| Formula | Symmetry | Case | Functional | Remark | Energy to exchange two nearby atoms [eV] |
|---|---|---|---|---|---|
| Dy2O2S | P-3m1 | O and S on each other's sites, charge: 0 | r²SCAN | - | 3.61 |
| half-Heusler TiNiSn | F-43m | Sn and Ti on each other's sites, charge: 0 | r²SCAN | - | 3.91 |
| Zn4B6O12Se | I-43m, cubic | B and Zn on each other's sites, charge: 0 | r²SCAN | ends as another defect, in which an exchanged atom lies far from the site that it was given | 3.12 |
| TaCo2B | P21/c | B and Co on each other's sites, charge: 0 | r²SCAN | - | 3.14 |
| tantalum trisulfide | C2/m, monoclinic | S and Ta on each other's sites, charge: 0 | r2SCAN+rVV10 | ends as another defect, in which an exchanged atom lies far from the site that it was given | 4.01 |
| Zr3Al3C5 | P6_3/mmc, hexagonal | Al and Zr on each other's sites, charge: 0 | r²SCAN | - | 3.25 |
| CaCuO2 | P4/mmm, tetragonal | Ca and Cu on each other's sites, charge: 0 | r²SCAN | - | 2.97 |
| Ta12MoO33 | C2, monoclinic | Mo and Ta on each other's sites, charge: 0 | r²SCAN | - | 1.22 |
| SiAsTe3 | R-3, rhombohedral | As and Te on each other's sites, charge: 0 | r2SCAN+rVV10 | - | 0.57 |